We ran PBE+U on EuRh9Ge4 in I4/mcm (remark: another spin order may be lower) and found that its total magnetic moment per formula unit is 6.94 μB.